First-principles data

Tl<sub>3</sub>MnPa<sub>2</sub>S<sub>6</sub> (C2/m, no. 12) / r2SCAN+rVV10 / nearest neighbours (Mn–S): 2.63 Å / nearest neighbours (Pa–S): 2.74 Å / nearest neighbours (Tl–S): 3.17 Å
SrCaCuSi<sub>3</sub> (Fmmm, no. 69) / DFT (r2SCAN) / nearest neighbours (Cu–Si): 2.31 Å / nearest neighbours (Ca–Si): 3.21 Å / nearest neighbours (Sr–Cu): 3.25 Å
ScAu<sub>3</sub> (I4/mmm, no. 139) / DFT (r2SCAN) / nearest neighbours (Au–Au): 2.92 Å / nearest neighbours (Sc–Au): 2.92 Å
C<sub>7</sub>H<sub>9</sub>N<sub>3</sub>O<sub>4</sub> (P-1, no. 2) / r2SCAN+rVV10 / nearest neighbours (H–N): 1.01 Å / nearest neighbours (H–O): 1.03 Å / nearest neighbours (C–H): 1.08 Å / nearest neighbours (O–N): 1.24 Å / nearest neighbours (C–O): 1.26 Å / nearest neighbours (C–C): 1.37 Å
Sr<sub>2</sub>Ni (C2/m, no. 12) / r2SCAN+rVV10 / nearest neighbours (Ni–Ni): 2.32 Å / nearest neighbours (Sr–Ni): 2.94 Å
BiPdCl6 (C2/m) / r2SCAN+rVV10 / nearest neighbours (Pd–Cl): 2.31 Å / nearest neighbours (Bi–Cl): 2.72 Å
MoCr<sub>8</sub> (I4/mmm, no. 139) / DFT (r2SCAN) / nearest neighbours (Cr–Cr): 2.56 Å / nearest neighbours (Mo–Cr): 2.59 Å
Na<sub>7</sub>PaO<sub>6</sub> (R3, no. 146) / DFT (r2SCAN) / nearest neighbours (Pa–O): 2.19 Å / nearest neighbours (Na–O): 2.24 Å